Simulation summary

According to r²SCAN+rVV10, Sn in P6222, no. 180 has a unit cell volume (3 atoms) of 92.55 Å³ and a volume per atom of 30.85 Å³. At the SevenNet-0 (machine-learned potential) level, Y2AsTe2S in P-3m1, no. 164 (remark: doubtful: it relaxed to a cell whose proportions differ from the given one's by over 8%) shows a cell volume (Z = 1) of 157.5 Å³ and a volume per atom of 26.25 Å³. At the DFT-PBEsol level, NaSr2InI2Br4 in P1 shows a unit cell volume (10 atoms) of 379.9 Å³ and a volume per atom of 37.99 Å³. According to DFT-PBE, DyMn4Al8 in I4/mmm, no. 139 has a unit-cell volume (Z = 2) of 392.3 Å³ and a volume per atom of 15.09 Å³. According to MACE-MPA-0 (machine-learned potential), BaTiO3 in Amm2 has a unit cell volume (Z = 2) of 134.9 Å³. At the DFT (r2SCAN) level, Tl3In2F7 in Amm2, no. 38 shows a unit cell volume (Z = 2) of 445.2 Å³. At the DFT (r2SCAN) level, Zr2W2C3 in R3m shows a volume of the conventional unit cell (hexagonal axes) of 266.4 Å³ and a number of atoms in the cell of 21. At the MACE-MPA-0 (machine-learned potential) level, LaMnMg2 in P4/mmm shows a conventional cell volume of 93.91 Å³ and a number of atoms in the cell of 4.